DFT results

## Ag₃Br₂Cl₆U in C2/m, no. 12
r2SCAN+U results
effective density of states in the valence band at 300 K: 1.1e+20 per cm³
energy offset ΔE to the next same-spin valence band: 0.02 eV
absolute VBM↑–VBM↓ separation: 0.01 eV

## Ba3IrO7 in P4/mbm
r2SCAN results
remark: has imaginary modes
phonon ω_min (imaginary modes negative): -74 cm^-1

## BaBe₂O₇Si₂ in Pmn2₁, no. 31
r2SCAN results
rms displacement of Ba along the a axis at 298 K: 0.102 Å
r.m.s. amplitude of vibration of barium parallel to the b axis at 298 K: 0.090 Å
u_rms,∥c(Ba, 298 K): 0.083 Å
rms displacement of Be along the a axis at 298 K: 0.073 Å
r.m.s. amplitude of vibration of beryllium parallel to the b axis at 298 K: 0.075 Å
u_rms,∥c(Be, 298 K): 0.073 Å

## AgRuY₃ in C2/m, no. 12
r2SCAN results
formation energy from the elements: -0.31 eV atom⁻¹

## Ba₃Ga₁₀GeO₂₀ in C2/m, no. 12
r2SCAN results
average net Bader charge per Ba atom: 1.65 e
average net Bader charge per Ga atom: 1.95 e
average net Bader charge per Ge atom: 2.53 e
average net Bader charge per O atom: -1.35 e

## SrCaPt2Zn2 in P-3m1
r2SCAN results
spectral width of the hyperbolic regime: 0.00 eV
average interband contribution to Im(ε) in the 800–2500 nm range: 19

## BaCoNiP2, (100) film, about 8 Å thick, with Ca for the outermost Ba
PBEsol results
calculated electronic band gap: 0.00 eV

## Sr4V2O9 in P-3c1
r2SCAN shifted to the HSE06 gap results
zero-frequency electronic refractive index: 2.09
optical permittivity ε_opt: 4.36
real part of the complex refractive index at 589 nm: 2.17
zero-frequency electronic birefringence Δn(0): 0.068
birefringence Δn at 589 nm: 0.080
Abbe no.: 17

## CrN₂Zn in Pna2₁, no. 33
HSE06 results
calculated direct band gap: 0.55 eV

## GdIr2 in Fd-3m
r2SCAN results
shear modulus μ: 88.5 GPa
modulus of elasticity: 233 GPa
Poisson ratio: 0.31
density: 16.6 g/cc
inverse volume compressibility: 209 GPa
universal elastic anisotropy index: 0.22

## AlCuF₆K(010) in Pnma, no. 62, outermost layer half a layer of F, subsurface half a layer of AlF₂, half a layer of F and KCuF₂
r2SCAN results
calculated surface band gap: 1.38 eV

## CMoTi(112̄0) in R3m, no. 160, d_slab = 9.1 Å
LDA results
remark: doubtful: it includes the strain energy of another functional's geometry
γ_surf: 3.41 J/m2

## CaCo₄Ge₄Sn₂ in I4̄2m, no. 121
r2SCAN results
Ca 3d partial density of states at the Fermi level per eV per Ca atom: 0.15
Co 3d partial density of states at the Fermi level per eV per Co atom: 0.69
Sn 5s partial density of states at the Fermi level per eV per Sn atom: 0.015
Sn 5p partial density of states at the Fermi level per eV per Sn atom: 0.25
Ge 4s partial density of states at the Fermi level per eV per Ge atom: 0.023
Ge 4p partial density of states at the Fermi level per eV per Ge atom: 0.14

## CdGaSSb in R3m, no. 160
HSE06 + SOC results
intrinsic conductivity per unit relaxation time (σ/τ) at T = 600 K: 0.0029 ×10¹⁸ per Ω m s
intrinsic conductivity per unit relaxation time (σ/τ) at T = 900 K: 0.048 ×10¹⁸ per Ω m s

## CoNa₂O₄Sn in P2/m, no. 10, Pb-on-Sn substitution (Pb_Sn), substitution level 1/4
evGW0@r2SCAN results
calculated maximum gap around the Fermi energy: 1.421 eV
calculated energy gap between occupied and unoccupied states: 1.421 eV

## CaPaS₆U in P3̄1c, no. 163
r2SCAN+rVV10 results
effective mass of electrons in the (001) plane: 12 m_0
me*[001]: 12 m_0

## Ni₁₃V₃Zn₂ in Cmmm, no. 65
r2SCAN results
V/N: 11.0 Å3/atom

## Fe₂LaNP in Cmcm, no. 63
MACE-MPA-0 (machine-learned potential) results
G_Hill: 62.45 GPa
Hill-averaged Young's modulus: 159.0 GPa
VRH Poisson's ratio: 0.273
polycrystalline P-wave velocity: 5.210 km s⁻¹
polycrystalline shear wave velocity: 2.910 km s⁻¹
θD from the mean sound velocity: 407.0 K

## Ba₅S₄Te in R3̄m, no. 166
r2SCANh results
magnetization M: 0.00 μ_B/atom

## IrN₂SnSr₅ in P4/mmm, no. 123
r2SCAN+rVV10 results
bulk modulus B0: 52 GPa

## melt-quenched amorphous W₆₄Mo₃₆
r2SCAN results
remark: a learned potential made the glass; some cells are partly ordered; this method failed its lab check
total thermal conductivity (T = 100 K): 2.50 W m⁻¹ K⁻¹
total thermal conductivity (T = 150 K): 3.57 W m⁻¹ K⁻¹
total thermal conductivity (T = 200 K): 4.62 W m⁻¹ K⁻¹
total thermal conductivity (T = 250 K): 5.66 W m⁻¹ K⁻¹
total thermal conductivity (T = 400 K): 8.83 W m⁻¹ K⁻¹
total thermal conductivity (T = 500 K): 11.0 W m⁻¹ K⁻¹

## AlBiF₆ in R3̄, no. 148
PBEsol results
lowest optical phonon frequency at Γ (imaginary shown as negative): 101.6 cm^-1
mean high-frequency relative permittivity: 2.453
n_avg (long-wavelength limit, mean over directions): 1.566
double refraction (ne − no): 0.007

## Co₂Si₇U₃(151) in Cmmm, no. 65
r2SCAN results
γ_surf: 1.43 J/m2

## Cr₂InSe₆Tl₃ in C2/m, no. 12
r2SCAN+rVV10 results
In-site Vzz: -2.70 ×10²¹ V/m²
indium electric field gradient (EFG) asymmetry parameter: 0.95
magnitude of the In quadrupole coupling constant: 50.4 MHz
highest ν_NQR(In): 7.75 MHz
Cr-site Vzz: 0.66 ×10²¹ V/m²
chromium electric field gradient (EFG) asymmetry parameter: 0.45